Calculated properties

At the r2SCAN+rVV10 level, As$_2$Ge$_3$Te$_6$ (R-3m) shows an in-plane electron effective mass m*$_{ab}$ of 0.091 m_e and an electron effective mass along c of 0.45 m_e. At the r2SCAN+rVV10 level, Pa3IBr7 (P3m1) shows an in-plane electron effective mass m*$_{ab}$ of 24 m_e. According to r2SCAN+rVV10, baylissite (K$_2$Mg(CO$_3$)$_2$·4H$_2$O) has a m$_e$* along [10−1] of 0.54 m_e, a m$_e$*[010] of 0.62 m_e and a conduction-band effective mass 23° off the bc-plane normal of 0.63 m_e. At the r2SCAN+rVV10 level, the strontium indium chloride SrIn$_2$Cl$_4$ (C2/m) shows an effective mass of electrons at an angle of 12° to the crystallographic c axis of 0.47 m_e, a m$_e$*[010] of 0.57 m_e and a conduction-band effective mass 12° off the bc-plane normal of 1.2 m_e.